DFT results

[r²SCAN with HSE06 band edges] Sr4Nb2O9 (space group #176), Cl_{O}, Wyckoff 12i, at 0.08 0.35 0.6 in direct coordinates: zero phonon line (hole capture at charge 0) = 3.90 eV, relaxation energy (hole capture at charge 0) = 1.19 eV, mean phonon energy (hole capture at charge 0) = 61 meV, emission peak if radiative (hole capture at charge 0) = 2.71 eV, emission width at 300 K (hole capture at charge 0) = 0.70 eV